Hf2IrSi2 (No. 127); MS-B86bl (remark: doubtful: it includes the strain energy of another functional's geometry); formation energy: -1.0 eV per atom
Au(001) bonded to scheelite-structured SrMoO4(001); r2SCAN+rVV10 with HSE06 band edges; electron barrier: 1.54 eV